## Nd2Zr2O7 (space group Fd-3m)
rev-vdW-DF2 results
unit cell volume: 1228 Å³
number of atoms in the cell: 88